DFT results

When amorphous Sb₃₀Se₇₀ is calculated with r²SCAN+rVV10 (remark: a learned potential made the glass), the ⟨CN⟩ is 2.49 and the formation energy relative to the pure elements is -0.103 eV atom⁻¹.